1. Na4Y3UTe8 (R-3m): r2SCAN+rVV10 shifted to the HSE06 gap calculated onset above band gap 0.03 eV, onset of direct absorption at 10 per μm 3.52 eV, direct absorption at 589 nm 3.1 per μm, efficiency of an ideal solar cell 0.5 μm thick by direct absorption 29.3 %